First-principles data

KCaCO3F in P-6m2, -1.2% biaxial strain in the (0001) plane | PBEsol | static dielectric constant ε_0 7.7
BaSbF5 in Pbcm | r2SCAN | static dielectric constant ε_0 7.7
K2PdCl4 (potassium tetrachloropalladate) in #123 | r2SCAN | static dielectric constant ε_0 4.7
ZnF2 in Pbcn | PBE | static dielectric constant ε_0 8.5
Tl2Sb2S in P31m | r2SCAN+rVV10 | static dielectric constant ε_0 21.7
MgInAlO4 in #160 | PBEsol | static dielectric constant ε_0 8.9
NaBe4TaO7 in F-43m | r2SCAN | static dielectric constant ε_0 15.2
ZnInGaO4 (indium gallium zinc oxide) in #160 | r2SCAN+rVV10 | static dielectric constant ε_0 10.4